Calculated properties

Mg₂PbSe₃ (P3̄m1) by RPBE → cell volume 147.4 Å³, number of formula units Z 1
double perovskite Ca₂MnO₆W by HSE06 → unit-cell volume 240.4 Å³, number of atoms in the cell 20, volume per atom 12.02 Å³
Ga₄InPSb₄ (I4̄) by PBEsol → unit cell volume (20 atoms) 552.2 Å³
rutile CrO2 (P42/mnm) by rev-vdW-DF2 → cell volume (6 atoms) 56.82 Å³, volume per atom 9.470 Å³